Simulation summary

formula, space group, method, result
PdCo2Ni, "Pmm2, orthorhombic", PBE, unit cell volume 48.76 Å³; number of formula units Z 1
antifluorite Na2Se, -, PET-OMat-S (machine-learned potential), unit cell volume 322.2 Å³; number of atoms in the cell 12
FeIr2Ni, "P4/mmm, tetragonal", PBE, unit cell volume (Z = 1) 52.14 Å³; volume per atom 13.04 Å³
Ga2TeSe, R3m, PBEsol+D3(BJ), unit cell volume (hexagonal axes) 313.1 Å³; number of formula units Z 3; volume per atom 26.09 Å³
corundum-type In2O3, "R-3c, rhombohedral", r²SCAN, "unit cell volume (hexagonal axes, 30 atoms) 382.6 Å³; volume per atom 12.75 Å³"
Zn2SnSiN4, "P42/nnm, tetragonal", r2SCAN+rVV10, unit cell volume 191.8 Å³; number of atoms in the cell 16; volume per atom 11.99 Å³
CeNiGe, "P63/mmc, hexagonal", PBEsol, unit cell volume 111.1 Å³; number of atoms in the cell 6
Pb3Cd2Te5, "R-3m, rhombohedral", HSE06, unit cell volume (hexagonal axes) 953.7 Å³; number of formula units Z 3
WMoRh, "I4mm, tetragonal", r²SCAN, unit cell volume (6 atoms) 90.24 Å³; volume per atom 15.04 Å³
PmTiNbO6, "P312, trigonal", HSE06, unit cell volume 116.5 Å³; number of atoms in the cell 9
ZrNbSi4, "F222, orthorhombic", PET-OMat-S (machine-learned potential), unit cell volume (24 atoms) 375.7 Å³
Ba3Y2NpO9, Immm, r2SCAN+U, unit cell volume (60 atoms) 989.4 Å³
Ba6CeO8, "Fm-3m, cubic", HSE06, unit cell volume (60 atoms) 1291 Å³
NaLu2PS2, "P-3m1, trigonal", r²SCAN, unit cell volume (Z = 1) 128.9 Å³
Li2WO4, "Fd-3m, cubic", PBE, unit cell volume (56 atoms) 625.5 Å³
FeB-type TiSi, Pnma, LDA, unit cell volume (8 atoms) 112.9 Å³
h-GaTe, -, r2SCAN+rVV10, unit cell volume (Z = 4) 243.4 Å³
Sn2GeTe3, P-3m1, PET-OMat-S (machine-learned potential), unit cell volume (6 atoms) 185.0 Å³; volume per atom 30.83 Å³
MgSiPSb, I212121, r2SCAN+D4+SOC, unit cell volume (Z = 4) 396.6 Å³
B2 HfRu, -, PET-OMat-S (machine-learned potential), unit cell volume 34.09 Å³; number of atoms in the cell 2
Sr4Bi2ScAlO12, "P-1, triclinic", r2SCAN+rVV10, unit cell volume 261.2 Å³; number of atoms in the cell 20; volume per atom 13.06 Å³
Hf3Zr3NiTe2, "P-62m, hexagonal", r²SCAN, unit cell volume (Z = 1) 187.4 Å³; volume per atom 20.82 Å³
In2Al4As5P, P3m1, PBEsol, unit cell volume (Z = 1) 289.4 Å³
Rb2CrVCl6, "I4/m, tetragonal", r2SCAN+U+rVV10, unit cell volume 494.0 Å³; number of formula units Z 2; volume per atom 24.70 Å³
Zn4GeSiO8, "I-4, tetragonal", PBEsol, unit cell volume (28 atoms) 328.3 Å³; volume per atom 11.73 Å³
chalcopyrite AgAlS2, "I-42d, tetragonal", r²SCAN, unit cell volume 339.8 Å³; number of formula units Z 4
orthorhombic perovskite BaTiO3, -, rev-vdW-DF2, unit cell volume (Z = 2) 133.0 Å³
Pu7Mg5B6, "P31m, trigonal", PBE, unit cell volume (Z = 1) 319.0 Å³
PbSbF7, "P21, monoclinic", r²SCAN, unit cell volume 276.8 Å³; number of formula units Z 2
Sr4Bi2O, "P4/nmm, tetragonal", SCAN, unit cell volume 462.4 Å³; number of atoms in the cell 14; volume per atom 33.03 Å³
C7H5I2NO2, "P-1, triclinic", HSE06+D3(BJ), unit cell volume (Z = 2) 450.6 Å³; volume per atom 13.25 Å³
Bi2Th3O7Se2, "R-3m, rhombohedral", r2SCAN+rVV10, "unit cell volume (hexagonal axes, 84 atoms) 1497 Å³"